Crystal & Symmetry & System & observed & Theory & Remark & Result \\
\hline
rhombohedral RbNaHg₂Br₆ & No. 148 & gallium substituting for mercury, 1 in every 8 substituted & - & HSE & - & calculated maximum gap around the Fermi energy 2.023 eV; total spin magnetic moment of the cell 1 μ_B; largest on-site spin moment 0.397 μ_B \\
rhombohedral Sc₄RhZn₂In & No. 166 & - & - & r²SCAN & - & volume-normalized absorption cross section of a small nanosphere in water (400–700 nm) 17 μm²/μm³; volume-normalized absorption cross section of a small nanosphere in water (700–1350 nm) 7.7 μm²/μm³ \\
monoclinic UCo₂Ge₂ & No. 12 & - & - & r²SCAN & - & elastic modulus c46 -6.3 GPa \\
Mg2Ir5AlSi2 & P4/mbm & - & - & r²SCAN & - & total DOS at the Fermi energy calculated with SOC 0.30 per eV per atom; atomisation energy per atom including spin-orbit effects 5.46 eV per atom \\
yttrium scandate (110)/SrCu₂O₂(100) heterojunction & - & - & - & r2SCAN+rVV10 with HSE06 band edges & - & VBO (YScO₃ − SrCu₂O₂) -1.76 eV; CBO (YScO₃ − SrCu₂O₂) 1.45 eV \\
Ca5Ir3O12 & P-62m & - & - & r²SCAN & - & magnitude of the Ir spin magnetic moment with spin-orbit coupling 0.65 μ_B; total spin magnetic moment with spin-orbit coupling 1.49 μB per formula unit \\
1T-VSe₂ & - & under biaxial strain of +0.8% in the (0001) plane & - & rVV10 & - & net spin moment 0.3 μB per atom \\
triclinic Ac₂BiIrO₈ & No. 2 & - & - & r²SCAN & - & centroid of the Bi-projected phonon DOS 148 cm^-1; centroid of the Ac-projected phonon DOS 101 cm^-1; centroid of the Ir-projected phonon DOS 199 cm^-1; centroid of the O-projected phonon DOS 402 cm^-1 \\
tetragonal Sr₄SbPBr₂ & No. 119 & at p = 4 GPa & - & optB88-vdW & - & calculated band gap 1.1 eV \\
lanthanum monoselenide (100)/magnesium stannide (111) & - & - & - & r2SCAN+rVV10 & - & minimum interfacial distance 2.68 angstrom; potential step due to the interface dipole -0.614 eV \\
triclinic AgBi₃O₂(PO₄)₂ & No. 1 & hydrogen interstitial & - & HSE & - & trap level Et − Ev (+1/-1) 2.86 eV; trap depth Ec − Et (+1/-1) 0.86 eV \\
cubic Rb₄PbCu₃F₁₂ & No. 229 & - & - & r2SCAN+U & - & Cu–F nearest-neighbor distance 1.89 angstrom; Pb–F nearest-neighbor distance 2.37 angstrom; Rb–F nearest-neighbor distance 3.01 angstrom \\
orthorhombic Mn₅Co₆Ru & No. 65 & - & - & r²SCAN & - & Ru atomic magnetic moment μ(Ru) 1.03 μ_B \\
B6As & R-3m & - & - & HSE06, on the structure from r2SCAN+rVV10, of the electrons alone, at long wavelengths & - & HSE06 refractive index 2.671; birefringence at the HSE06 level 0.031 \\
Hf7SiO16 & P1 & - & - & r2SCAN shifted to the HSE06 gap & - & direct absorption onset at α = 1 μm⁻¹ 6.17 eV; calculated energy difference ΔE (absorption onset minus band gap) 0.07 eV; direct absorption onset at α = 10 μm⁻¹ 6.70 eV; α at 589 nm (direct transitions only) 0.00 per μm; η_max of an ideal 0.5 μm thick solar cell (direct transitions only) 0.0 % \\
orthorhombic Tl₂CuCdCl₅ & No. 36 & - & - & r2SCAN+rVV10 & - & energy above hull (E_hull) 24 meV per atom; cohesion energy 3.02 eV per atom; calculated density 5.52 g/cc; formation energy per atom including spin-orbit coupling -1.117 eV per atom \\
hexagonal Ba₇SiO₄(BO₃)₃Br & No. 186 & - & - & r2SCAN+U ΔSCF, scaled to measurement & in a strongly distorted host & estimated lowest 4f→5d absorption energy of Ce³⁺ 3.61 eV \\
tetragonal Fe₂Co₉Cu & No. 123 & - & - & LDA & - & density of states within about 0.4 eV of the Fermi energy 1.399 states/eV per atom; spin polarisation in the vicinity of the Fermi level -31.69 %; largest on-site spin moment 2.312 μ_B \\
monoclinic CsBiCrCl₆ & No. 5 & - & - & HSE & - & calculated smallest direct gap 3.28 eV; calculated band gap including spin-orbit coupling 3.05 eV \\
monoclinic Sr₃PtGa₁₀O₂₀ & No. 12 & - & - & r²SCAN & - & conduction-band effective mass 0.37 m_0 \\
rhombohedral K2LiAlF6 & R-3m & - & K2LiAlF6 (high-temperature form, P3m1): density 2.996 g/cm³ (single crystal, directly measured density) & r²SCAN & - & energy above hull (E_hull) 5 meV per atom; cohesion energy 4.70 eV per atom; calculated density 3.04 g/cc \\
trigonal BaTaSbS₆ & No. 149 & - & - & r2SCAN with spin–orbit coupling & - & energy separation of the spin-split valence bands 46 meV; linear spin-splitting coefficient for holes 0.31 eV Å; spin-orbit-induced spin splitting in the conduction band 0.00 meV; conduction-band spin-splitting coefficient α 0.06 eV Å \\
rhombohedral Cs₂CdZn₃F₁₂ & No. 166 & - & - & r²SCAN & - & Cd atomic magnetic moment μ(Cd) 0.06 μ_B; Zn atomic magnetic moment μ(Zn) 0.21 μ_B \\
GaAl3Sb2As2 & P-4m2 & - & - & r2SCAN+rVV10 & - & calculated density 4.40 g/cc; ΔE vs. competing phases 32 meV per atom; cohesion energy 3.63 eV per atom \\